Computed values

rMS-RPBEl predicts that Co3Zn2Sn in P-3m1, no. 164 has a unit cell volume of 75.50 Å³, a number of atoms in the cell of 6 and a volume per atom of 12.58 Å³.
DFT-PBE predicts that rutile HfO2 in P42/mnm has a unit-cell volume (6 atoms) of 76.84 Å³.
DFT-r2SCAN gives ZrRhAl in P-62m a unit cell volume of 154.3 Å³ and a number of atoms in the cell of 9.
Stillinger-Weber (force field) gives CdHg3Zn4Te8 in P3m1 a unit cell volume (16 atoms) of 494.8 Å³.
DFT-r2SCAN gives Ga2RuO6 in Pna2_1, no. 33 a volume of the unit cell (Z = 4) of 407.2 Å³.
r2SCAN+rVV10 predicts that AuPO3 in Pmma has a conventional cell volume (10 atoms) of 131.5 Å³ and a volume per atom of 13.15 Å³.
DFT-r2SCAN predicts that Lu2Sc2CS3 in Cmmm has a volume of the conventional unit cell of 282.6 Å³, a number of atoms in the cell of 16 and a volume per atom of 17.66 Å³.
DFT-r2SCAN predicts that CuGe2P2 in I4_1/amd, no. 141 has a unit cell volume (20 atoms) of 388.0 Å³.
EAM (force field) gives MgZr3 in Pmm2, no. 25 a unit cell volume (Z = 1) of 89.88 Å³.
DFT-r2SCAN gives Ca3LaMnBi5 in C2/m a volume of the unit cell of 1280 Å³ and a number of formula units Z of 4.
DFT-r2SCAN predicts that ZnGa2SnN4 in Pc, no. 7 has a volume of the conventional unit cell of 197.8 Å³ and a number of atoms in the cell of 16.
PET-OMat-S (machine-learned potential) predicts that β-BiFeO3 (remark: not the ground state) has a unit cell volume (Z = 4) of 248.0 Å³ and a volume per atom of 12.40 Å³.